Calculated properties

Q: What does r2SCAN give for tetragonal Zn₃Ni₁₂Hf (#123)?
A: The plasma frequency ω_p is 3.47 eV, the rms Fermi velocity ⟨v_F²⟩^(1/2) is 2.88 ×10⁵ m/s, the ρλ is 14.3 ×10⁻¹⁶ Ω m², the lowest plasma frequency ω_p is 2.41 eV, the plasma frequency along the direction where it is highest is 3.89 eV and the resistivity–mean free path product along the best axis is 11.3 ×10⁻¹⁶ Ω m².

Q: What does r2SCAN give for orthorhombic Ni₂Mg₃Y₂ (#65)?
A: The plasma frequency ω_p is 4.34 eV, the rms Fermi velocity ⟨v_F²⟩^(1/2) is 4.96 ×10⁵ m/s, the ρλ is 14.1 ×10⁻¹⁶ Ω m², the lowest plasma frequency ω_p is 3.83 eV, the plasma frequency along the direction where it is highest is 4.72 eV and the resistivity–mean free path product along the best axis is 12.4 ×10⁻¹⁶ Ω m².

Task: estimate the r2SCAN result for tetragonal CuPt₂Mg (#139).
Answer: plasma frequency ω_p 6.69 eV, rms Fermi velocity ⟨v_F²⟩^(1/2) 8.62 ×10⁵ m/s, ρλ 9.68 ×10⁻¹⁶ Ω m², lowest plasma frequency ω_p 6.27 eV, plasma frequency along the direction where it is highest 6.89 eV and resistivity–mean free path product along the best axis 9.10 ×10⁻¹⁶ Ω m²

Q: What does r2SCAN give for orthorhombic Al₅Cu₃Y₂ (#72)?
A: The plasma frequency ω_p is 4.23 eV, the rms Fermi velocity ⟨v_F²⟩^(1/2) is 5.78 ×10⁵ m/s, the ρλ is 17.1 ×10⁻¹⁶ Ω m², the lowest plasma frequency ω_p is 4.01 eV, the plasma frequency along the direction where it is highest is 4.44 eV and the resistivity–mean free path product along the best axis is 16.3 ×10⁻¹⁶ Ω m².

Task: estimate the r2SCAN result for Pd4Zn2GaSn (P4/mmm).
Answer: plasma frequency ω_p 7.21 eV, rms Fermi velocity ⟨v_F²⟩^(1/2) 9.22 ×10⁵ m/s, ρλ 8.99 ×10⁻¹⁶ Ω m², lowest plasma frequency ω_p 7.13 eV, plasma frequency along the direction where it is highest 7.37 eV and resistivity–mean free path product along the best axis 8.75 ×10⁻¹⁶ Ω m²

Task: estimate the r2SCAN result for monoclinic PtMg₃Sr (#11).
Answer: plasma frequency ω_p 4.15 eV, rms Fermi velocity ⟨v_F²⟩^(1/2) 6.11 ×10⁵ m/s, ρλ 18.8 ×10⁻¹⁶ Ω m², lowest plasma frequency ω_p 3.54 eV, plasma frequency along the direction where it is highest 4.99 eV and resistivity–mean free path product along the best axis 14.0 ×10⁻¹⁶ Ω m²

Q: What does r2SCAN give for Rh6PtZn (C2/m)?
A: The plasma frequency ω_p is 3.55 eV, the rms Fermi velocity ⟨v_F²⟩^(1/2) is 2.50 ×10⁵ m/s, the ρλ is 10.9 ×10⁻¹⁶ Ω m², the lowest plasma frequency ω_p is 3.15 eV, the plasma frequency along the direction where it is highest is 3.77 eV and the resistivity–mean free path product along the best axis is 9.58 ×10⁻¹⁶ Ω m².

Q: What does r2SCAN give for rhombohedral ZrLi₆KO₆ (#166)?
A: The plasma frequency ω_p is 1.57 eV, the rms Fermi velocity ⟨v_F²⟩^(1/2) is 1.52 ×10⁵ m/s, the ρλ is 31.9 ×10⁻¹⁶ Ω m², the lowest plasma frequency ω_p is 1.44 eV, the plasma frequency along the direction where it is highest is 1.82 eV and the resistivity–mean free path product along the best axis is 24.5 ×10⁻¹⁶ Ω m².

Q: What does r2SCAN give for ScCoRuSn (F-43m)?
A: The plasma frequency ω_p is 1.31 eV, the rms Fermi velocity ⟨v_F²⟩^(1/2) is 2.40 ×10⁵ m/s and the ρλ is 100 ×10⁻¹⁶ Ω m².

Q: What does r2SCAN give for tetragonal Mn₅CrW₂B₂ (#127)?
A: The plasma frequency ω_p is 2.62 eV, the rms Fermi velocity ⟨v_F²⟩^(1/2) is 2.25 ×10⁵ m/s, the ρλ is 17.8 ×10⁻¹⁶ Ω m², the lowest plasma frequency ω_p is 1.67 eV, the plasma frequency along the direction where it is highest is 3.87 eV and the resistivity–mean free path product along the best axis is 9.24 ×10⁻¹⁶ Ω m².

Task: estimate the r2SCAN result for monoclinic Sc₆Si₂Te₃Se (#12).
Answer: plasma frequency ω_p 3.20 eV, rms Fermi velocity ⟨v_F²⟩^(1/2) 4.75 ×10⁵ m/s, ρλ 23.8 ×10⁻¹⁶ Ω m², lowest plasma frequency ω_p 2.45 eV, plasma frequency along the direction where it is highest 3.69 eV and resistivity–mean free path product along the best axis 18.6 ×10⁻¹⁶ Ω m²

Q: What does r2SCAN give for rhombohedral AlZn₁₇Sc (#160)?
A: The plasma frequency ω_p is 4.55 eV, the rms Fermi velocity ⟨v_F²⟩^(1/2) is 7.60 ×10⁵ m/s, the ρλ is 19.5 ×10⁻¹⁶ Ω m², the lowest plasma frequency ω_p is 4.51 eV, the plasma frequency along the direction where it is highest is 4.64 eV and the resistivity–mean free path product along the best axis is 19.4 ×10⁻¹⁶ Ω m².

Q: What does r2SCAN give for Y2ThSi4 (Immm)?
A: The plasma frequency ω_p is 3.57 eV, the rms Fermi velocity ⟨v_F²⟩^(1/2) is 5.45 ×10⁵ m/s, the ρλ is 22.2 ×10⁻¹⁶ Ω m², the lowest plasma frequency ω_p is 2.93 eV, the plasma frequency along the direction where it is highest is 4.46 eV and the resistivity–mean free path product along the best axis is 14.1 ×10⁻¹⁶ Ω m².

Q: What does r2SCAN give for La5Ru2Ir (I4/mcm)?
A: The plasma frequency ω_p is 2.62 eV, the rms Fermi velocity ⟨v_F²⟩^(1/2) is 2.87 ×10⁵ m/s, the ρλ is 22.5 ×10⁻¹⁶ Ω m², the lowest plasma frequency ω_p is 2.48 eV, the plasma frequency along the direction where it is highest is 2.90 eV and the resistivity–mean free path product along the best axis is 18.9 ×10⁻¹⁶ Ω m².

Task: estimate the r2SCAN result for tetragonal IrCo₄Ti₅ (#123).
Answer: plasma frequency ω_p 3.23 eV, rms Fermi velocity ⟨v_F²⟩^(1/2) 3.23 ×10⁵ m/s, ρλ 16.0 ×10⁻¹⁶ Ω m², lowest plasma frequency ω_p 1.70 eV, plasma frequency along the direction where it is highest 3.77 eV and resistivity–mean free path product along the best axis 11.9 ×10⁻¹⁶ Ω m²

Task: estimate the r2SCAN result for monoclinic Am₃Rb₂O₆ (#12).
Answer: plasma frequency ω_p 1.37 eV, rms Fermi velocity ⟨v_F²⟩^(1/2) 1.98 ×10⁵ m/s, ρλ 57.9 ×10⁻¹⁶ Ω m², lowest plasma frequency ω_p 0.11 eV, plasma frequency along the direction where it is highest 1.68 eV and resistivity–mean free path product along the best axis 36.0 ×10⁻¹⁶ Ω m²

Q: What does r2SCAN give for orthorhombic In₂Ti₃Hf₃ (#71)?
A: The plasma frequency ω_p is 2.81 eV, the rms Fermi velocity ⟨v_F²⟩^(1/2) is 2.79 ×10⁵ m/s, the ρλ is 19.5 ×10⁻¹⁶ Ω m², the lowest plasma frequency ω_p is 2.47 eV, the plasma frequency along the direction where it is highest is 3.09 eV and the resistivity–mean free path product along the best axis is 14.8 ×10⁻¹⁶ Ω m².

Q: What does r2SCAN give for orthorhombic MnErGe (#62)?
A: The plasma frequency ω_p is 1.96 eV, the rms Fermi velocity ⟨v_F²⟩^(1/2) is 1.91 ×10⁵ m/s, the ρλ is 25.8 ×10⁻¹⁶ Ω m², the lowest plasma frequency ω_p is 1.79 eV, the plasma frequency along the direction where it is highest is 2.26 eV and the resistivity–mean free path product along the best axis is 18.9 ×10⁻¹⁶ Ω m².

Q: What does r2SCAN give for orthorhombic PdLi₂H₅ (#63)?
A: The plasma frequency ω_p is 4.13 eV, the rms Fermi velocity ⟨v_F²⟩^(1/2) is 12.9 ×10⁵ m/s, the ρλ is 37.6 ×10⁻¹⁶ Ω m², the lowest plasma frequency ω_p is 0.40 eV, the plasma frequency along the direction where it is highest is 7.12 eV and the resistivity–mean free path product along the best axis is 12.7 ×10⁻¹⁶ Ω m².

Task: estimate the r2SCAN result for hexagonal In₃IrY₃Si₂ (#189).
Answer: plasma frequency ω_p 2.86 eV, rms Fermi velocity ⟨v_F²⟩^(1/2) 5.48 ×10⁵ m/s, ρλ 33.8 ×10⁻¹⁶ Ω m², lowest plasma frequency ω_p 2.72 eV, plasma frequency along the direction where it is highest 3.12 eV and resistivity–mean free path product along the best axis 24.6 ×10⁻¹⁶ Ω m²

Task: estimate the r2SCAN result for tetragonal Sn₂Mg₂Ba (#139).
Answer: plasma frequency ω_p 1.98 eV, rms Fermi velocity ⟨v_F²⟩^(1/2) 4.68 ×10⁵ m/s, ρλ 63.4 ×10⁻¹⁶ Ω m², lowest plasma frequency ω_p 1.93 eV, plasma frequency along the direction where it is highest 2.01 eV and resistivity–mean free path product along the best axis 63.1 ×10⁻¹⁶ Ω m²

Q: What does r2SCAN give for tetragonal ZrHf₂Sc₉ (#123)?
A: The plasma frequency ω_p is 2.21 eV, the rms Fermi velocity ⟨v_F²⟩^(1/2) is 2.20 ×10⁵ m/s, the ρλ is 24.6 ×10⁻¹⁶ Ω m², the lowest plasma frequency ω_p is 1.14 eV, the plasma frequency along the direction where it is highest is 2.58 eV and the resistivity–mean free path product along the best axis is 18.5 ×10⁻¹⁶ Ω m².

Q: What does r2SCAN give for Ni12GeSb3 (P4/mmm)?
A: The plasma frequency ω_p is 3.22 eV, the rms Fermi velocity ⟨v_F²⟩^(1/2) is 2.48 ×10⁵ m/s, the ρλ is 13.2 ×10⁻¹⁶ Ω m², the lowest plasma frequency ω_p is 2.82 eV, the plasma frequency along the direction where it is highest is 3.41 eV and the resistivity–mean free path product along the best axis is 11.5 ×10⁻¹⁶ Ω m².

Q: What does r2SCAN give for tetragonal GaAuMg₂Sr (#107)?
A: The plasma frequency ω_p is 5.57 eV, the rms Fermi velocity ⟨v_F²⟩^(1/2) is 6.76 ×10⁵ m/s, the ρλ is 11.5 ×10⁻¹⁶ Ω m², the lowest plasma frequency ω_p is 5.43 eV, the plasma frequency along the direction where it is highest is 5.86 eV and the resistivity–mean free path product along the best axis is 11.1 ×10⁻¹⁶ Ω m².